DFT results

Ti6WO12 (R-3); HSE06; highest spin moment of any atom: 1.015 μB
chromium aluminum selenide CrAlSe3 (#36); HSE06; highest spin moment of any atom: 3.164 μB
lithium lead manganese chloride Li2PbMnCl6 (#2), spins parallel; LDA; highest spin moment of any atom: 4.334 μB
Mn-Mo-Ir compound MnMoIr6 (#187), spins up-up-down; PBEsol; highest spin moment of any atom: 2.573 μB; energy difference ΔE with respect to the FM-initialised solution: 71.09 meV per Mn atom; mean density of states in a window of roughly ±0.4 eV centred on EF: 0.859 states/eV per atom; degree of spin polarisation around EF: 10.84 %